DFT results

tetragonal La<sub>2</sub>PdPt<sub>4</sub>Zn<sub>3</sub> [P-4m2, no. 115] was studied in r²SCAN, where its mean atomic volume equals 19.2 A^3/atom.
Mg5CdHfO8 [Immm] was studied in GGA-PBEsol, where its static dielectric constant κ equals 14.4.